First-principles data

Task: estimate the r2SCAN+U+rVV10 result for trigonal RbCr2Cl6 in P-31m.
Answer: average partial charge on rubidium by Bader partitioning 0.89 e, average partial charge on chromium by Bader partitioning 1.55 e and average partial charge on chlorine by Bader partitioning -0.67 e

Task: estimate the r2SCAN result for orthorhombic Cr5Ir in Cmmm.
Answer: average partial charge on chromium by Bader partitioning 0.32 e and average partial charge on iridium by Bader partitioning -1.58 e